Calculated properties

PBEsol run on La2Zr2O7 in C2/m, No. 12 finished: cell volume (Z = 2) = 393.7 Å³
LDA run on Mg4RhCu3 in P4/mmm, No. 123 finished: cell volume = 115.1 Å³, number of atoms in the cell = 8
PBE+D3(BJ) run on 1T-TaSe2 finished: cell volume (Z = 1) = 63.01 Å³
r2SCAN run on La3GaOS5 in Pnma, No. 62 finished: cell volume = 880.4 Å³, number of atoms in the cell = 40, volume per atom = 22.01 Å³
HSE06 run on SrAlSiH in P3m1, No. 156 finished: cell volume (4 atoms) = 76.08 Å³, volume per atom = 19.02 Å³
r2SCAN+U run on CuHgMn2O6 in P-1, No. 2 finished: cell volume (20 atoms) = 215.4 Å³
HSE06 run on Sr3CaAu2Sb2 in P-4m2 finished: cell volume = 238.1 Å³, number of formula units Z = 1, volume per atom = 29.76 Å³
r2SCAN+rVV10 run on BaLaBiBeS5 in P2_12_12_1, No. 19 finished: cell volume = 835.9 Å³, number of atoms in the cell = 36, volume per atom = 23.22 Å³
GFN1-xTB (tight binding) run on Mo3SnSe8 in P-6m2, No. 187 (remark: doubtful: it relaxed to a cell whose proportions differ from the given one's by over 8%) finished: cell volume = 239.0 Å³, number of atoms in the cell = 12
MACE-MPA-0+D3(BJ) (machine-learned potential) run on CO2 phase V finished: cell volume = 94.64 Å³, number of formula units Z = 4, volume per atom = 7.887 Å³
PET-OMAD-S (machine-learned potential) run on Hg4Zn2S3Te3 in Pm finished: cell volume (12 atoms) = 328.1 Å³
r2SCAN run on MgAl2TiO6 in R3, No. 146 finished: cell volume (hexagonal axes, Z = 3) = 279.0 Å³
r2SCAN run on Ga6AlN2P5 in Cm, No. 8 finished: cell volume (Z = 2) = 485.2 Å³, volume per atom = 17.33 Å³
r2SCAN+rVV10 run on LaNbS4 in P-1, No. 2 finished: cell volume (60 atoms) = 1298 Å³
PBEsol run on Ni3PtAl8 in Pm-3m, No. 221 finished: cell volume = 185.4 Å³, number of formula units Z = 1
PBE+D3(BJ) run on Al4Se3Te3 in P2/m, No. 10 finished: cell volume (10 atoms) = 240.6 Å³
r2SCAN+D3(BJ) run on WMo2SnS8 in Pm, No. 6 finished: cell volume (Z = 1) = 230.8 Å³
HSE06 run on Ba6MoW3O18 in R3, No. 146 finished: cell volume (hexagonal axes) = 1256 Å³, number of formula units Z = 3
PET-OMat-S (machine-learned potential) run on SnSi2Ge3 in C2 finished: cell volume = 293.9 Å³, number of atoms in the cell = 12, volume per atom = 24.49 Å³
Stillinger-Weber (force field) run on Cd5Se3Te2 in R3m finished: cell volume (hexagonal axes) = 903.0 Å³, number of formula units Z = 3, volume per atom = 30.10 Å³
r2SCAN run on Hf3WSi2C6 in P3m1, No. 156 finished: cell volume = 161.9 Å³, number of formula units Z = 1
r2SCAN+rVV10 run on KTi2TaS6 in P-31m, No. 162 finished: cell volume (Z = 1) = 237.3 Å³, volume per atom = 23.73 Å³
r2SCAN+rVV10 run on ZnSb2O4 in Pbcn, No. 60 finished: cell volume (28 atoms) = 425.9 Å³
r2SCAN run on TaFe in R-3m finished: cell volume (hexagonal axes, Z = 39) = 1135 Å³